Computed values

EuGeKS$_{4}$ (space group P2$_{1}$) by r²SCAN+D4 → volume of the unit cell (14 atoms) 362.5 Å³
O$_{5}$V$_{2}$ (space group I4/mmm) by PET-OMat-S (machine-learned potential) → unit cell volume 1373 Å³, number of atoms in the cell 112
Li$_{6}$Se$_{8}$SiW (space group P$\bar{4}$2m) by DFT (PBE) → unit cell volume (16 atoms) 487.3 Å³
LaPd4Ag (space group F-43m) by OFR2 → cell volume 430.1 Å³, number of atoms in the cell 24
LiAgF2 (space group I-42d) by DFT (PBE) → unit cell volume (Z = 4) 221.2 Å³
Al$_{2}$BN$_{3}$ (space group Cmc2$_{1}$) by DFT (PBEsol) → unit cell volume (Z = 4) 209.7 Å³
Ge2Si3C3 (space group P3m1) by GFN1-xTB (tight binding) → volume of the conventional unit cell (8 atoms) 111.7 Å³
Cu$_{2}$LuO$_{4}$ (space group I4$_{1}$/a) by DFT (PBEsol) → volume of the conventional unit cell 292.6 Å³, number of formula units Z 4
Rb$_{2}$Se$_{4}$TaTl (space group I$\bar{4}$2m) by r²SCAN+rVV10 → volume of the unit cell (Z = 2) 530.7 Å³, volume per atom 33.17 Å³
Ba$_{4}$O$_{12}$PtRe$_{2}$ (space group C2/m) by DFT (r2SCAN) → conventional cell volume 559.0 Å³, number of atoms in the cell 38
Ta3FeRh2 (space group P4/mmm) by DFT (r2SCAN) → volume of the conventional unit cell 90.45 Å³, number of formula units Z 1, volume per atom 15.07 Å³
LaTe$_{2}$ (space group Pma2) by r²SCAN+rVV10 → volume of the conventional unit cell (12 atoms) 384.4 Å³